r2SCAN with spin–orbit coupling predicts that mobile electrons in trigonal ordered HfSe₁.₅S₀.₅ in P3̄m1 (remark: The undoped crystal's own electrons and holes change the coefficient by 10 μV/K or more up to 10¹⁸ per cm³ at 600 K and up to 10¹⁹ at 900 K, and the second set's often at heavier doping and lower temperature too. Those values hang on the gap, and on giving electrons and holes the same relaxation time. r2SCAN usually makes a gap too narrow. HSE06 gives these bands a gap of 1.05 eV) has a maximum S²σ/τ at 300 K of 14 ×10¹⁰ W/(m K² s), a maximum S²σ/τ at 600 K of 47 ×10¹⁰ W/(m K² s) and a maximum S²σ/τ at 900 K of 83 ×10¹⁰ W/(m K² s).